Simulation summary

Calculations on ordered Rb0.5Na0.5Au2 [No. 216] with r2SCAN yield a transparency bandwidth above the lowest plasmon energy of 0.00 eV, a width of the photon-energy interval showing hyperbolic behaviour of 0.00 eV, a CIELAB chroma C*_ab of 29, a L* colour parameter of 78, an a* value of 22 and a CIELAB b* of 19.

Calculations on YZrN2 [Fd-3m] with r2SCAN yield a transparency bandwidth above the lowest plasmon energy of 0.45 eV, a width of the photon-energy interval showing hyperbolic behaviour of 0.00 eV, a CIELAB chroma C*_ab of 79, a L* colour parameter of 78, an a* value of 20 and a CIELAB b* of 77.